Calculated properties

* CoPt5 (P-62m): HSE03 (remark: doubtful: the run may have ended in a false, metastable or unconverged electronic or spin state; another spin order may be lower) magnetic moment 4.40 μB/formula unit
* Co3Cu4Al5 (Cmm2): DFT (PBEsol) (remark: another spin order may be lower) magnetic moment 2.18 μB per formula unit